Calculations on cubic Pd3Tb3Sb4 in I-43d with r2SCAN meta-GGA (remark: 4f moments left out) yield a net magnetic moment of 0.00 μB/formula unit.
Calculations on CoPtNi2 in P2/m with DFT-LDA (remark: another spin order may be lower) yield a net magnetic moment of 3.46 μB/formula unit.
Calculations on L12 Pt3Co with HSE06 hybrid DFT yield a net magnetic moment of 2.97 μB/formula unit.
Calculations on monoclinic Ta12Au9PdN10 in Pm with r2SCAN meta-GGA yield a net magnetic moment of 0.00 μB/formula unit.
Calculations on Be2GaC in P-3m1 with r2SCAN meta-GGA yield a net magnetic moment of 0.00 μB/formula unit.
Calculations on hexagonal Ir2AcP in P6_222 with DFT (PBE) yield a net magnetic moment of 0.00 μB/formula unit.
Calculations on monoclinic praseodymium(III) oxide in C2/m with r2SCAN meta-GGA (remark: 4f moments left out) yield a net magnetic moment of 0.00 μB/formula unit.
Calculations on MgSb2O6 in P42/mnm with HSE06 hybrid DFT yield a net magnetic moment of 0.00 μB/formula unit.
Calculations on HfGe2O6 in P-31m with r2SCAN+rVV10 yield a net magnetic moment of 0.00 μB/formula unit.
Calculations on tetragonal Rh2YbP2 in I4/mmm with r2SCAN meta-GGA yield a net magnetic moment of 0.00 μB/formula unit.
Calculations on rhombohedral Li3SbSe3 in R3c with r2SCAN meta-GGA yield a net magnetic moment of 0.00 μB/formula unit.
Calculations on orthorhombic iron distannide in Fddd with HSE06 hybrid DFT yield a net magnetic moment of 2.54 μB/formula unit.
Calculations on monoclinic PbLi2TeO6 in C2 with r2SCAN+rVV10 yield a net magnetic moment of 0.00 μB/formula unit.
Calculations on orthorhombic SnAl2O4F2 in Pnma with HSE06 hybrid DFT yield a net magnetic moment of 0.00 μB/formula unit.
Calculations on monoclinic Mn5Na6Te8 in C2 with r2SCAN meta-GGA (remark: the magnetic order is undecided) yield a net magnetic moment of 5.00 μB/formula unit.
With r2SCANh, we obtain for monoclinic InSr2LiB4O10 in P2_1/c a net magnetic moment of 0.00 μB/formula unit.
With r2SCAN+rVV10, we obtain for monoclinic GaScTe2Se in C2/m a net magnetic moment of 0.00 μB/formula unit.
Calculations on orthorhombic CoTc2V2Ti in Pmma with r2SCAN meta-GGA (remark: the magnetic order is undecided) yield a net magnetic moment of 0.00 μB/formula unit.
With r2SCAN+rVV10, we obtain for Lu4C3 in I-43d a net magnetic moment of 0.00 μB/formula unit.
With r2SCAN meta-GGA, we obtain for trigonal dicalcium silicate in P-3m1 a net magnetic moment of 0.00 μB/formula unit.
With r2SCAN meta-GGA, we obtain for LuSbO4 in I41/a a net magnetic moment of 0.00 μB/formula unit.
With r2SCANh, we obtain for orthorhombic CuBS2 in Pna2_1 a net magnetic moment of 0.00 μB/formula unit.
With r2SCAN meta-GGA, we obtain for orthorhombic IrNd2La in Pnma (remark: 4f moments left out) a net magnetic moment of 0.5 μB/formula unit.
Calculations on Y4CoGa3 in Pmm2 with r2SCAN meta-GGA yield a net magnetic moment of 1.02 μB/formula unit.